Simulation summary

GFN1-xTB (tight binding) gives In₆NP₄As (space group R3, no. 146) a B0 of 60 GPa.
r2SCAN meta-GGA predicts that Ni₃Ir₈ (space group C2/m, no. 12) has a B0 of 326 GPa.
r2SCAN meta-GGA gives Ba₈RhPd₂Ag (space group P2/m, no. 10) a B0 of 18 GPa.
r²SCAN+rVV10 predicts that C₆H₁₅N₃OP₂ (space group P3̄, no. 147) has a B0 of 13 GPa.